DFT results

Crystal; Space group; Case; Functional; Result
Ta6NiPt; Pm-3; -; PET-OMat-S (machine-learned potential); "isotropic shear modulus μ (Hill approximation) 81.66 GPa; Young's modulus (Voigt–Reuss–Hill average) 215.9 GPa; elastic tensor component C11 373.7 GPa; elastic tensor component C12 116.0 GPa; elastic tensor component C44 59.66 GPa; Poisson's ratio from the Hill-averaged bulk and shear moduli 0.322"
Mn4Rh4BiSb3; P-43m; -; SevenNet-l3i5 (machine-learned potential); "isotropic shear modulus μ (Hill approximation) 25.24 GPa; Young's modulus (Voigt–Reuss–Hill average) 69.41 GPa; max. Γ phonon freq. (computed cell) 203.5 cm^-1; formation energy referenced to the F-43m phases of MnRhSb and MnRhBi 3.362 meV/atom; Poisson's ratio from the Hill-averaged bulk and shear moduli 0.375; longitudinal wave speed c_L in a polycrystal 3.829 km s⁻¹"
Co2Al2Ge; P-3m1; -; SevenNet-0 (machine-learned potential); "isotropic shear modulus μ (Hill approximation) 48.89 GPa; Young's modulus (Voigt–Reuss–Hill average) 130.4 GPa; elastic tensor component C11 194.5 GPa; elastic tensor component C12 110.0 GPa; elastic tensor component C13 85.04 GPa; elastic tensor component C33 223.8 GPa"
Rb2NiS2; Immm; -; MACE-MPA-0+D3(BJ) (machine-learned potential); "isotropic shear modulus μ (Hill approximation) 13.57 GPa; Young's modulus (Voigt–Reuss–Hill average) 36.42 GPa; Poisson's ratio from the Hill-averaged bulk and shear moduli 0.342"
CuTlTe2; P-4m2; -; PBEsol+D3(BJ); "isotropic shear modulus μ (Hill approximation) 16.52 GPa; Young's modulus (Voigt–Reuss–Hill average) 44.86 GPa; elastic tensor component C11 77.44 GPa; elastic tensor component C12 33.75 GPa; elastic tensor component C13 45.81 GPa; elastic tensor component C33 66.35 GPa"
BiSbOS2; Cmc21; -; MACE-MPA-0 (machine-learned potential); "isotropic shear modulus μ (Hill approximation) 13.73 GPa; Young's modulus (Voigt–Reuss–Hill average) 34.69 GPa; max. Γ phonon freq. (computed cell) 415.7 cm^-1; Poisson's ratio from the Hill-averaged bulk and shear moduli 0.264; longitudinal wave speed c_L in a polycrystal 2.680 km s⁻¹; polycrystalline transverse sound velocity 1.518 km s⁻¹"
Ga2VPO8; P-4; periodic 1/1 multilayer; GGA-PBEsol; "isotropic shear modulus μ (Hill approximation) 11.42 GPa; Young's modulus (Voigt–Reuss–Hill average) 27.82 GPa; median ħω of optical transitions 7.824 eV; Poisson's ratio from the Hill-averaged bulk and shear moduli 0.218; longitudinal wave speed c_L in a polycrystal 3.327 km s⁻¹; polycrystalline transverse sound velocity 1.997 km s⁻¹"
HfWN; P31m; -; MACE-MPA-0 (machine-learned potential); "isotropic shear modulus μ (Hill approximation) 72.48 GPa; Young's modulus (Voigt–Reuss–Hill average) 188.0 GPa; elastic tensor component C11 281.1 GPa; elastic tensor component C12 104.5 GPa; elastic tensor component C13 101.2 GPa; elastic tensor component C33 220.8 GPa"
Mo3Mg; Pm-3n; on the lattice of Mo3Zn; PET-OMat-S (machine-learned potential); "isotropic shear modulus μ (Hill approximation) 35.47 GPa; Young's modulus (Voigt–Reuss–Hill average) 100.9 GPa; elastic tensor component C11 252.2 GPa; elastic tensor component C12 198.1 GPa; elastic tensor component C44 42.49 GPa; Poisson's ratio from the Hill-averaged bulk and shear moduli 0.422"
Gd5ScTeO12; P1; -; MACE-MPA-0 (machine-learned potential); "isotropic shear modulus μ (Hill approximation) 59.52 GPa; Young's modulus (Voigt–Reuss–Hill average) 155.3 GPa; max. Γ phonon freq. (computed cell) 641.1 cm^-1; formation energy referenced to the R-3 phases of Gd6TeO12 and Sc6TeO12 9.859 meV/atom; Poisson's ratio from the Hill-averaged bulk and shear moduli 0.304; longitudinal wave speed c_L in a polycrystal 5.441 km s⁻¹"
Rb2LaBiSe4; P2/m; external pressure of 1 GPa; PET-OMat-S (machine-learned potential); "isotropic shear modulus μ (Hill approximation) 19.08 GPa; Young's modulus (Voigt–Reuss–Hill average) 48.54 GPa; Poisson's ratio from the Hill-averaged bulk and shear moduli 0.272; longitudinal wave speed c_L in a polycrystal 3.400 km s⁻¹; polycrystalline transverse sound velocity 1.904 km s⁻¹; elastic Debye temperature θ_D 196.9 K"
Gd3CoSn; Pm-3m; -; PET-OMat-S (machine-learned potential); "isotropic shear modulus μ (Hill approximation) 20.12 GPa; Young's modulus (Voigt–Reuss–Hill average) 53.97 GPa; elastic tensor component C11 84.45 GPa; elastic tensor component C12 42.77 GPa; elastic tensor component C44 19.65 GPa; Poisson's ratio from the Hill-averaged bulk and shear moduli 0.341"